Sr3Si2B6O16 in P-1, evaluated at temperature T = 300 K
functional: r²SCAN
median MFP of heat-carrying phonons: 32 nm
median vg of heat-carrying phonons: 3.4 km s⁻¹
thermal-conductivity-weighted median phonon lifetime: 8.7 ps

Y2MnTe4 in Fd-3m, evaluated at temperature T = 300 K
functional: r2SCAN+rVV10
median MFP of heat-carrying phonons: 73 nm
median vg of heat-carrying phonons: 1.6 km s⁻¹
thermal-conductivity-weighted median phonon lifetime: 46 ps